Computed values

With r²SCAN, we obtain for Al3Ir2Sr in Cmcm a ρλ along the worst axis of 23.2 ×10⁻¹⁶ Ω m².
With r²SCAN, we obtain for Sn4NiCa3 in Pmmn a ρλ along the worst axis of 30.8 ×10⁻¹⁶ Ω m².
Calculations on NiAg7F12 in R-3 with r²SCAN+U yield a ρλ along the worst axis of 111 ×10⁻¹⁶ Ω m² and a spin polarization P of the electric current of -100 %.
With r²SCAN, we obtain for Al2Au3Ca2 in Cmcm a ρλ along the worst axis of 32.7 ×10⁻¹⁶ Ω m².
With r²SCAN, we obtain for ZnNi3Y4 in Pmm2 a ρλ along the worst axis of 44.5 ×10⁻¹⁶ Ω m².
With r²SCAN, we obtain for BiSn3Pt4Ca2 in P-4m2 a ρλ along the worst axis of 51.5 ×10⁻¹⁶ Ω m².
With r²SCAN, we obtain for AuRh4Sr2Sb3 in P-4m2 a ρλ along the worst axis of 33.4 ×10⁻¹⁶ Ω m².
With r²SCAN, we obtain for Ga2Mg2Ca2Sr in R-3m a ρλ along the worst axis of 52.1 ×10⁻¹⁶ Ω m².
Calculations on Ga6Zr10N in P-31m with r²SCAN yield a ρλ along the worst axis of 31.2 ×10⁻¹⁶ Ω m².
With r²SCAN, we obtain for Au6PdCa2 in P-3m1 a ρλ along the worst axis of 21.4 ×10⁻¹⁶ Ω m².
With r²SCAN, we obtain for Fe2Ac2Ge2C in C2/m a ρλ along the worst axis of 214 ×10⁻¹⁶ Ω m².
Calculations on Hf2Ce5O12 in C2/m with r²SCAN+U yield a ρλ along the worst axis of 322 ×10⁻¹⁶ Ω m² and a spin polarization P of the electric current of 100 %.